Task: estimate the PET-OMAD-S (machine-learned potential) result for YVO4 (I41/amd).
Answer: unit cell volume (24 atoms) 315.2 Å³

Task: estimate the HISS result for Mn4MgSe2Te3 (I-4m2).
Answer: cell volume (20 atoms) 603.5 Å³ and volume per atom 30.17 Å³